{"formula": "rhombohedral La2Pd6SnB (lanthanum palladium tin boride)", "sg": "R-3m", "xc": "r2SCAN", "unscreened intraband plasma energy [eV]": 2.87, "minimum Drude plasma frequency over polarization directions [eV]": 2.31, "energy of the lowest plasmon mode [eV]": 10.54, "solar absorptance αs (opaque) [%]": 47, "daylight transmission at 10 nm thickness [%]": 31, "bandwidth of hyperbolic dispersion [eV]": 0.00}
{"formula": "orthorhombic intermetallic Sc6RhIr5", "sg": "Cmmm", "xc": "r2SCAN", "unscreened intraband plasma energy [eV]": 3.40, "minimum Drude plasma frequency over polarization directions [eV]": 3.31, "energy of the lowest plasmon mode [eV]": 11.56, "quasi-static Q_LSPR (−ε1/ε2) at 633 nm": 0.78, "solar absorptance αs (opaque) [%]": 38, "daylight transmission at 10 nm thickness [%]": 43}
{"formula": "tetragonal Zr2Pd2AgAuIn2", "sg": "P-4m2", "xc": "r2SCAN", "unscreened intraband plasma energy [eV]": 4.30, "minimum Drude plasma frequency over polarization directions [eV]": 4.14, "energy of the lowest plasmon mode [eV]": 12.65, "solar absorptance αs (opaque) [%]": 48, "daylight transmission at 10 nm thickness [%]": 36, "bandwidth of hyperbolic dispersion [eV]": 0.00}
{"formula": "cubic intermetallic Rh2FeAl", "sg": "Fm-3m", "xc": "r2SCAN", "unscreened intraband plasma energy [eV]": 4.47, "energy of the lowest plasmon mode [eV]": 19.03, "solar absorptance αs (opaque) [%]": 47, "daylight transmission at 10 nm thickness [%]": 16, "average interband contribution to Im(ε) in the 800–2500 nm range": 15}
{"formula": "orthorhombic intermetallic WRh2Pt", "sg": "Amm2", "xc": "r2SCAN", "unscreened intraband plasma energy [eV]": 3.08, "minimum Drude plasma frequency over polarization directions [eV]": 2.52, "solar absorptance αs (opaque) [%]": 37, "daylight transmission at 10 nm thickness [%]": 9, "bandwidth of hyperbolic dispersion [eV]": 0.00, "average interband contribution to Im(ε) in the 800–2500 nm range": 47}
{"formula": "cubic intermetallic AuZnGa", "sg": "F-43m", "xc": "r2SCAN", "unscreened intraband plasma energy [eV]": 8.74, "quasi-static Q_LSPR (−ε1/ε2) at 633 nm": 2.3, "solar absorptance αs (opaque) [%]": 19, "daylight transmission at 10 nm thickness [%]": 38, "average interband contribution to Im(ε) in the 800–2500 nm range": 26}
{"formula": "monoclinic intermetallic MgAg4", "sg": "C2/m", "xc": "r2SCAN", "unscreened intraband plasma energy [eV]": 8.34, "minimum Drude plasma frequency over polarization directions [eV]": 8.02, "energy of the lowest plasmon mode [eV]": 7.35, "quasi-static Q_LSPR (−ε1/ε2) at 633 nm": 6.8, "solar absorptance αs (opaque) [%]": 11, "daylight transmission at 10 nm thickness [%]": 53}
{"formula": "hexagonal NaNbB4 (sodium niobium boride)", "sg": "P6/mmm", "xc": "r2SCAN", "unscreened intraband plasma energy [eV]": 2.96, "minimum Drude plasma frequency over polarization directions [eV]": 1.12, "energy of the lowest plasmon mode [eV]": 7.98, "solar absorptance αs (opaque) [%]": 55, "daylight transmission at 10 nm thickness [%]": 36, "bandwidth of hyperbolic dispersion [eV]": 0.00}